Crystal & Symmetry & Case & Theory & Remark & Result \\
\hline
ordered Hg$_{0.5}$Zn$_{0.5}$Se & Pna2$_{1}$ & promethium replacing mercury & HSE & 4f levels left out & (0/+1) thermodynamic transition level above the valence band edge 1.07 eV; (0/+1) thermodynamic transition level below the conduction band edge 0.00 eV \\
smirnite (Bi$_{2}$O$_{2}$(TeO$_{3}$)) & - & bismuth monovacancy, crystallographic site 4c, frac. coords. [0.38, 0.25, 0.48] & r²SCAN+rVV10 with HSE06 band edges & further charges may be stable & (+1/+2) thermodynamic transition level above the valence band edge 0.27 eV; (+1/+2) thermodynamic transition level below the conduction band edge 2.88 eV; (-1/+1) thermodynamic transition level above the valence band edge 1.23 eV; (-1/+1) thermodynamic transition level below the conduction band edge 1.92 eV; (-3/-1) thermodynamic transition level above the valence band edge 1.28 eV; (-3/-1) thermodynamic transition level below the conduction band edge 1.86 eV \\
Ca$_{2}$SiB$_{2}$O$_{7}$ & P$\bar{4}$2$_{1}$m & oxygen monovacancy, Wyckoff position 8f (0.08, 0.18, 0.81) & DD-RSH-CAM & further charges may be stable & (0/+2) thermodynamic transition level above the valence band edge 5.17 eV; (0/+2) thermodynamic transition level below the conduction band edge 4.61 eV; (-1/0) thermodynamic transition level above the valence band edge 7.89 eV; (-1/0) thermodynamic transition level below the conduction band edge 1.90 eV; (-2/-1) thermodynamic transition level above the valence band edge 8.08 eV; (-2/-1) thermodynamic transition level below the conduction band edge 1.70 eV \\
corundum (aluminum(III) oxide) & - & complex formed by nitrogen replacing oxygen and an oxygen monovacancy & HSE & - & (+3/+4) thermodynamic transition level above the valence band edge 0.71 eV; (+3/+4) thermodynamic transition level below the conduction band edge 7.39 eV; (+2/+3) thermodynamic transition level above the valence band edge 1.02 eV; (+2/+3) thermodynamic transition level below the conduction band edge 7.09 eV; (+1/+2) thermodynamic transition level above the valence band edge 1.89 eV; (+1/+2) thermodynamic transition level below the conduction band edge 6.21 eV \\
2H-YCuO$_{2}$ & P6$_{3}$/mmc & zirconium replacing yttrium & r²SCAN with HSE06 band edges & - & (-1/+1) thermodynamic transition level above the valence band edge 2.76 eV; (-1/+1) thermodynamic transition level below the conduction band edge 1.18 eV \\
LaBi$_{3}$Se$_{6}$ & P2$_{1}$/m & hydrogen at an interstitial site & r²SCAN+rVV10 with HSE06 band edges & - & (-1/+1) thermodynamic transition level above the valence band edge 1.02 eV; (-1/+1) thermodynamic transition level below the conduction band edge 0.55 eV \\
wurtzite GaN & P63mc & As on N's site next to Li on Ga's site & HSE & As_N–Li_Ga(+2) can rearrange into a lower defect; As_N–Li_Ga(+2) has rearranged away from the named sites; As_N–Li_Ga can rearrange into a lower defect & (+1/+2) thermodynamic transition level above the valence band edge 0.92 eV; (+1/+2) thermodynamic transition level below the conduction band edge 2.28 eV \\
NaZnP & P4/nmm & oxygen replacing phosphorus & HSE & - & (-1/+1) thermodynamic transition level above the valence band edge 1.34 eV; (-1/+1) thermodynamic transition level below the conduction band edge 0.43 eV \\
RbIn5S8 & C2/m & Mn on In's site, site 4i at 0.15 0 0.42 & DD-RSH-CAM & further charges may be stable & (-1/+3) thermodynamic transition level above the valence band edge 0.77 eV; (-1/+3) thermodynamic transition level below the conduction band edge 1.97 eV \\
BaSi(PO$_{4}$)$_{2}$ & C2/m & niobium replacing silicon & HSE & - & (-3/-2) thermodynamic transition level above the valence band edge 6.83 eV; (-3/-2) thermodynamic transition level below the conduction band edge 0.56 eV \\
Al$_{17}$O$_{21}$N$_{3}$ & P1 & nitrogen self-interstitial & HSE & - & (-1/0) thermodynamic transition level above the valence band edge 3.29 eV; (-1/0) thermodynamic transition level below the conduction band edge 2.57 eV; (-3/-1) thermodynamic transition level above the valence band edge 3.82 eV; (-3/-1) thermodynamic transition level below the conduction band edge 2.05 eV \\
zircon-type ZrSiO$_{4}$ & - & complex formed by lanthanum replacing zirconium and an oxygen monovacancy & PBE0 & - & (+1/+2) thermodynamic transition level above the valence band edge 0.51 eV; (-1/+1) thermodynamic transition level above the valence band edge 4.07 eV; (-2/-1) thermodynamic transition level above the valence band edge 6.63 eV \\
monoclinic hafnium(IV) oxide & P2$_{1}$/c & complex formed by carbon replacing oxygen and tin replacing hafnium & r²SCAN & - & (+2/+4) thermodynamic transition level above the valence band edge 1.73 eV; (-2/+2) thermodynamic transition level above the valence band edge 2.14 eV \\
SrLa$_{2}$S$_{2}$F$_{4}$ & I4/mmm & fluorine antisite on the sulfur site & HSE & further charges may be stable & (0/+1) thermodynamic transition level above the valence band edge 2.70 eV; (0/+1) thermodynamic transition level below the conduction band edge 0.04 eV \\
Ba2Si3O8 & P21/c & interstitial Ba & HSE & further charges may be stable & (+1/+2) thermodynamic transition level above the valence band edge 5.45 eV; (+1/+2) thermodynamic transition level below the conduction band edge 0.85 eV \\
stannite Cu2HgSiTe4 & I-42m & F on Te's site & HSE & - & (0/+1) thermodynamic transition level above the valence band edge 0.84 eV; (0/+1) thermodynamic transition level below the conduction band edge 0.00 eV \\
ordered Hf$_{0.5}$Zr$_{0.5}$O$_{2}$ & Pc & aluminum replacing zirconium, ordered alloy phase & HSE & the host may rearrange around Al_Zr(+1) & (0/+1) thermodynamic transition level above the valence band edge 0.52 eV; (0/+1) thermodynamic transition level below the conduction band edge 5.06 eV \\
hafnium(IV) sulfide & R$\bar{3}$m & iron replacing hafnium & HSE & - & (0/+1) thermodynamic transition level above the valence band edge 0.08 eV; (0/+1) thermodynamic transition level below the conduction band edge 1.73 eV; (-1/0) thermodynamic transition level above the valence band edge 0.21 eV; (-1/0) thermodynamic transition level below the conduction band edge 1.61 eV; (-2/-1) thermodynamic transition level above the valence band edge 1.70 eV; (-2/-1) thermodynamic transition level below the conduction band edge 0.12 eV \\
ZnGa$_{2}$GeN$_{4}$ & I$\bar{4}$2m & lithium replacing zinc & HSE & further charges may be stable & (-1/0) thermodynamic transition level above the valence band edge 0.37 eV; (-1/0) thermodynamic transition level below the conduction band edge 2.62 eV \\
2H-CuAlO2 & P63/mmc & O vacancy & HSE & further charges may be stable & (+1/+2) thermodynamic transition level above the valence band edge 0.29 eV; (+1/+2) thermodynamic transition level below the conduction band edge 3.20 eV; (0/+1) thermodynamic transition level above the valence band edge 0.96 eV; (0/+1) thermodynamic transition level below the conduction band edge 2.54 eV \\
AgIn$_{5}$Se$_{8}$ & P$\bar{4}$2m & selenium monovacancy, Wyckoff 4n, x = 0.28, y = 0.28, z = 0.88 & DD-RSH-CAM & - & (0/+2) thermodynamic transition level above the valence band edge 0.38 eV; (0/+2) thermodynamic transition level below the conduction band edge 1.12 eV \\
ordered Hg$_{0.5}$Cd$_{0.5}$Te & P3m1 & lanthanum replacing mercury & HSE & - & (0/+1) thermodynamic transition level above the valence band edge 0.61 eV; (0/+1) thermodynamic transition level below the conduction band edge 0.00 eV \\
CuCdGaS$_{3}$ & Cm & copper monovacancy & r²SCAN with HSE06 band edges & further charges may be stable & (-1/0) thermodynamic transition level above the valence band edge 0.19 eV; (-1/0) thermodynamic transition level below the conduction band edge 1.23 eV \\
Ca$_{2}$PtSnO$_{6}$ & P2$_{1}$/c & platinum antisite on the calcium site & r²SCAN with HSE06 band edges & further charges may be stable & (+1/+2) thermodynamic transition level above the valence band edge 1.07 eV; (+1/+2) thermodynamic transition level below the conduction band edge 1.68 eV; (0/+1) thermodynamic transition level above the valence band edge 1.48 eV; (0/+1) thermodynamic transition level below the conduction band edge 1.28 eV \\